Q: What does r2SCAN give for magnesium sulfide (space group No. 216) (remark: signs depend on the cell's orientation)?
A: The piezoelectric strain tensor component d14 is 9.4 pC/N.

Task: estimate the r2SCAN+SOC result for Ni₉Ga₂Ge (space group No. 123).
Answer: anisotropy energy E_ani -0.0005 meV per magnetic atom and spin magnetisation 0.20 T